Compound & Space group & Method & Result \\
\hline
C$_3$GeSi$_5$Sn$_3$ & Cm, #8 & HSE & unit cell volume (Z = 2) 435.0 Å³; volume per atom 18.12 Å³ \\
GaMn$_2$W & Fm$\bar{3}$m, #225 & MACE-MPA-0 (machine-learned potential) & cell volume (16 atoms) 211.0 Å³ \\
Al$_4$Cu$_2$Ni & R$\bar{3}$m, #166 & r²SCAN & conventional cell volume (hexagonal axes) 288.3 Å³; number of atoms in the cell 21 \\
ordered P$_2$Se$_{0.75}$S$_{4.25}$ & C2, #5 & r²SCAN & unit-cell volume (56 atoms) 1444 Å³ \\